Calculated properties

Within r2SCAN+rVV10, Pt (110) (Fm-3m)/Sc2O3 (110) (Ia-3) (remark: this method failed a lab check: work of separation) is found to have a work per unit area to separate the interface into two free surfaces of 1.66 J/m^2.

Within r2SCAN+rVV10, BP (100) (F-43m)/4H SiC (10-10), fit 3 is found to have a work per unit area to separate the interface into two free surfaces of 3.39 J/m^2, a shortest interatomic distance across the interface of 1.76 Å and an interface dipole Δ of -0.0729 eV.

P63/mmc Hf(0001) on Fd-3m HfW2(111) was studied in r2SCAN+rVV10, where its work per unit area to separate the interface into two free surfaces equals 6.43 J/m^2, its shortest interatomic distance across the interface equals 2.90 Å and its contact potential V_c equals -0.39 eV.

Within r2SCAN+rVV10, a film of Pb (001) on Sr-terminated cubic perovskite-type SrMoO3 (001) is found to have a reversible work per unit area to separate the interface into two free surfaces of 0.69 J/m^2, a metal–substrate work of adhesion W_a (not exceeding 2σ_metal) of 0.69 J/m^2 and a Young–Dupré contact angle of 62 deg.

TaS2 (0001) (P63/mmc)/SmSF (001) (P4/nmm) was studied in r2SCAN+rVV10 (remark: this method failed a lab check: work of separation), where its work per unit area to separate the interface into two free surfaces equals 0.308 J/m^2.

P63/mmc Ti2AlC(0001) on P-6m2 WC(10-11) was studied in r2SCAN+rVV10, where its work per unit area to separate the interface into two free surfaces equals 4.93 J/m^2, its shortest interatomic distance across the interface equals 2.33 Å and its contact potential V_c equals 0.61 eV.

CdTe (110) (F-43m)/BaCu2Se2 (100) (Pnma) was studied in r2SCAN+rVV10, where its work per unit area to separate the interface into two free surfaces equals 0.575 J/m^2, its shortest interatomic distance across the interface equals 2.53 Å and its interface dipole Δ equals -0.156 eV.

Within r2SCAN+rVV10, YF3 (010) (Pnma)/CuGaS2 (110) (I-42d) is found to have a work per unit area to separate the interface into two free surfaces of 0.269 J/m^2, a shortest interatomic distance across the interface of 1.89 Å and an interface dipole Δ of -0.374 eV.